According to r2SCAN shifted to the HSE06 gap, NaAgN2O6 [C2/c, #15] has a direct absorption edge (α = 1 μm⁻¹) of 4.34 eV, a calculated blueshift of the absorption onset from the bandgap of 0.34 eV, a direct absorption edge (α = 10 μm⁻¹) of 4.85 eV, an optical absorption coefficient for vertical transitions at a wavelength of 589 nm of 0.00 per μm and a limiting efficiency of a 0.5-micrometre-thick solar cell based on the direct absorption spectrum of 0.0 %.
At the r2SCAN shifted to the HSE06 gap level, cesium calcium orthophosphate (CsCaPO4) [P2_1/m, #11] shows a direct absorption edge (α = 1 μm⁻¹) of 7.44 eV, a calculated blueshift of the absorption onset from the bandgap of 0.78 eV, a direct absorption edge (α = 10 μm⁻¹) of 7.88 eV, an optical absorption coefficient for vertical transitions at a wavelength of 589 nm of 0.00 per μm and a limiting efficiency of a 0.5-micrometre-thick solar cell based on the direct absorption spectrum of 0.0 %.
According to r2SCAN+U+rVV10 shifted to the HSE06 gap, NiCl2·4H2O [P2_1/c, #14] has a direct absorption edge (α = 1 μm⁻¹) of 5.60 eV, a calculated blueshift of the absorption onset from the bandgap of 0.01 eV, a direct absorption edge (α = 10 μm⁻¹) of 5.64 eV, an optical absorption coefficient for vertical transitions at a wavelength of 589 nm of 0.00 per μm and a limiting efficiency of a 0.5-micrometre-thick solar cell based on the direct absorption spectrum of 0.0 %.
According to r2SCAN+rVV10 shifted to the HSE06 gap, C12H9BrClN3O4 [P-1, #2] has a direct absorption edge (α = 1 μm⁻¹) of 2.94 eV, a calculated blueshift of the absorption onset from the bandgap of 0.02 eV, a direct absorption edge (α = 10 μm⁻¹) of 3.40 eV, an optical absorption coefficient for vertical transitions at a wavelength of 589 nm of 0.00 per μm and a limiting efficiency of a 0.5-micrometre-thick solar cell based on the direct absorption spectrum of 3.0 %.
According to r2SCAN+rVV10 shifted to the HSE06 gap, CsPCl4 [C2/m, #12] has a direct absorption edge (α = 1 μm⁻¹) of 4.61 eV, a calculated blueshift of the absorption onset from the bandgap of 0.14 eV, a direct absorption edge (α = 10 μm⁻¹) of 4.67 eV, an optical absorption coefficient for vertical transitions at a wavelength of 589 nm of 0.00 per μm and a limiting efficiency of a 0.5-micrometre-thick solar cell based on the direct absorption spectrum of 0.0 %.
According to r2SCAN+rVV10 shifted to the HSE06 gap, NaBr·H2O [Pmma, #51] has a direct absorption edge (α = 1 μm⁻¹) of 5.72 eV, a calculated blueshift of the absorption onset from the bandgap of 0.14 eV, a direct absorption edge (α = 10 μm⁻¹) of 6.36 eV, an optical absorption coefficient for vertical transitions at a wavelength of 589 nm of 0.00 per μm and a limiting efficiency of a 0.5-micrometre-thick solar cell based on the direct absorption spectrum of 0.0 %.
At the r2SCAN+U shifted to the HSE06 gap level, anapaite (Ca2Fe(PO4)2·4H2O) shows a direct absorption edge (α = 1 μm⁻¹) of 6.18 eV, a calculated blueshift of the absorption onset from the bandgap of 1.73 eV, a direct absorption edge (α = 10 μm⁻¹) of 7.84 eV, an optical absorption coefficient for vertical transitions at a wavelength of 589 nm of 0.00 per μm and a limiting efficiency of a 0.5-micrometre-thick solar cell based on the direct absorption spectrum of 0.0 %.
At the r2SCAN+U+rVV10 shifted to the HSE06 gap level, C3H8CoN2O6 [P2_12_12_1, #19] shows a direct absorption edge (α = 1 μm⁻¹) of 4.90 eV, a calculated blueshift of the absorption onset from the bandgap of 0.08 eV, a direct absorption edge (α = 10 μm⁻¹) of 6.13 eV, an optical absorption coefficient for vertical transitions at a wavelength of 589 nm of 0.00 per μm and a limiting efficiency of a 0.5-micrometre-thick solar cell based on the direct absorption spectrum of 0.0 %.